DFT results

When PbGa2Ni2 [P-3m1] is calculated with PBEsol+DMFT, the electronic heat capacity coefficient γ is 3.665 mJ/(mol K²).

We ran PBEsol+DMFT on GaCo3 [Pm-3m] and found that its electronic heat capacity coefficient γ is 47.88 mJ/(mol K²).